Calculated properties

Compound  Space group  System  Method  Bulk modulus K [GPa]
Sr<sub>5</sub>Bi<sub>3</sub>O  No. 140  -  r2SCAN+rVV10  35
inverse spinel CoGa<sub>2</sub>O<sub>4</sub>  No. 74  -  r2SCAN+U  205
KBa<sub>7</sub>Ni<sub>9</sub>Ru<sub>3</sub>Zn<sub>4</sub>GeAs<sub>15</sub>  No. 25  -  r2SCAN  59
YSc<sub>2</sub>Mg<sub>5</sub>  No. 139  -  r2SCAN  46
Ti<sub>6</sub>CuTe<sub>2</sub>  No. 189  -  r2SCAN  124
Pt<sub>2</sub>TlBi<sub>3</sub>  No. 164  -  r2SCAN+rVV10  54
Cs2AsH  Cmcm  -  r2SCAN+rVV10  11
BaCu(SeO<sub>4</sub>)<sub>2</sub>  No. 2  -  r2SCAN  50
Co2Al9  P21/c  -  r2SCAN  116
Cu2GaO2(BO3)  P21/c  -  r2SCAN  153
Ca<sub>9</sub>Sn<sub>3</sub>O  No. 123  -  r2SCAN  39
KGeP  No. 156  -  PET-OMat-S+D3(BJ) (machine-learned potential)  36
Lu3IrCo2  P-3m1  -  SevenNet-0 (machine-learned potential)  123
Na<sub>2</sub>Hg<sub>7</sub>  No. 166  non-spin-polarized  r2SCAN  27
Y<sub>3</sub>Mg<sub>3</sub>CuSn<sub>2</sub>  No. 189  -  r2SCAN  65
Zr<sub>5</sub>Rh<sub>3</sub>  No. 193  -  r2SCAN  150